Computed values

Calculations on HfZr2Si3N8 in P1, #1 with PET-OMAD-S (machine-learned potential) yield a unit-cell volume (Z = 1) of 161.8 Å³.
Calculations on ThBC in C2/m, #12 with r2SCAN meta-GGA yield a unit cell volume (12 atoms) of 182.9 Å³.